According to r2SCAN+rVV10, RbTlBiBr6 in P312, #149 has a conduction-band density-of-states effective mass of 2.3 mₑ, an electron effective density of states (Nc) at 300 K of 8.7e+19 cm^-3, an energy separation to the next conduction band of the same spin of 2.47 eV, a hole effective mass of 16 mₑ, a hole DOS effective mass of 14 mₑ and an effective DOS Nv (T = 300 K) of 1.3e+21 cm^-3. At the r2SCAN+rVV10 level, Cs2TlInBr6 in Fm-3m, #225 shows a conduction-band density-of-states effective mass of 0.78 mₑ, an electron effective density of states (Nc) at 300 K of 1.7e+19 cm^-3, an E_CB2 − E_CB1 of 3.17 eV, a hole effective mass of 0.60 mₑ, a hole DOS effective mass of 2.1 mₑ and an effective DOS Nv (T = 300 K) of 7.6e+19 cm^-3. According to r2SCAN+U+rVV10, C2H14CuF8N2O4V2 in P-1, #2 has a conduction-band density-of-states effective mass of 9.8 mₑ, an electron effective density of states (Nc) at 300 K of 7.7e+20 cm^-3, an energy separation to the next conduction band of the same spin of 1.47 eV, an energy offset to the CBM of the other spin channel of 2.31 eV, a hole effective mass of 14 mₑ and a hole DOS effective mass of 11 mₑ. At the r2SCAN+rVV10 level, RbZnI3 in Cmc21, #36 shows a conduction-band density-of-states effective mass of 0.60 mₑ, an electron effective density of states (Nc) at 300 K of 1.2e+19 cm^-3, an E_CB2 − E_CB1 of 0.00 eV, a hole effective mass of 1.8 mₑ, a hole DOS effective mass of 2.6 mₑ and an effective DOS Nv (T = 300 K) of 1e+20 cm^-3. According to r2SCAN+rVV10, AgZnGaTe3 in Cm, #8 has a conduction-band density-of-states effective mass of 0.11 mₑ, an electron effective density of states (Nc) at 300 K of 8.6e+17 cm^-3, an E_CB2 − E_CB1 of 1.36 eV, a hole effective mass of 0.46 mₑ, a hole DOS effective mass of 1.9 mₑ and an effective DOS Nv (T = 300 K) of 6.5e+19 cm^-3. At the r2SCAN+rVV10 level, C16H13NO4 in P-1 shows a conduction-band density-of-states effective mass of 10 mₑ, an electron effective density of states (Nc) at 300 K of 8e+20 cm^-3, an E_CB2 − E_CB1 of 0.00 eV, a hole effective mass of 8.1 mₑ, a hole DOS effective mass of 8.9 mₑ and an effective DOS Nv (T = 300 K) of 6.7e+20 cm^-3. At the r2SCAN level, K3Sr2RhO6 in C2/m shows a conduction-band density-of-states effective mass of 12 mₑ, an electron effective density of states (Nc) at 300 K of 9.9e+20 cm^-3, an energy separation to the next conduction band of the same spin of 0.01 eV, a hole effective mass of 12 mₑ, a hole DOS effective mass of 15 mₑ and an effective DOS Nv (T = 300 K) of 1.5e+21 cm^-3. According to r2SCAN, Cs2LiAgF6 in P-3m1, #164 has a conduction-band density-of-states effective mass of 23 mₑ, an electron effective density of states (Nc) at 300 K of 2.8e+21 cm^-3, an energy separation to the next conduction band of the same spin of 0.00 eV, an energy offset to the CBM of the other spin channel of 4.93 eV, a hole effective mass of 40 mₑ and a hole DOS effective mass of 21 mₑ. According to r2SCAN, CsPt(SO4)2 in P-1, #2 has a conduction-band density-of-states effective mass of 10 mₑ, an electron effective density of states (Nc) at 300 K of 8.4e+20 cm^-3, an energy separation to the next conduction band of the same spin of 2.86 eV, a hole effective mass of 5.5 mₑ, a hole DOS effective mass of 6.5 mₑ and an effective DOS Nv (T = 300 K) of 4.1e+20 cm^-3. At the r2SCAN+U level, ZnSc2VO6 in P1, #1 shows a conduction-band density-of-states effective mass of 2.3 mₑ, an electron effective density of states (Nc) at 300 K of 8.9e+19 cm^-3, an energy separation to the next conduction band of the same spin of 0.32 eV, an energy offset to the CBM of the other spin channel of 0.69 eV, a hole effective mass of 14 mₑ and a hole DOS effective mass of 11 mₑ. According to r2SCAN, CaLaMgAl2Si3O12(OH) in P21/m, #11 has a conduction-band density-of-states effective mass of 28 mₑ, an electron effective density of states (Nc) at 300 K of 3.8e+21 cm^-3, an E_CB2 − E_CB1 of 0.00 eV, a hole effective mass of 15 mₑ, a hole DOS effective mass of 14 mₑ and an effective DOS Nv (T = 300 K) of 1.3e+21 cm^-3. At the r2SCAN+rVV10 level, Sr4BiNTe in I4mm, #107 shows a conduction-band density-of-states effective mass of 0.38 mₑ, an electron effective density of states (Nc) at 300 K of 5.9e+18 cm^-3, an E_CB2 − E_CB1 of 0.51 eV, a hole effective mass of 0.83 mₑ, a hole DOS effective mass of 1.3 mₑ and an effective DOS Nv (T = 300 K) of 3.9e+19 cm^-3.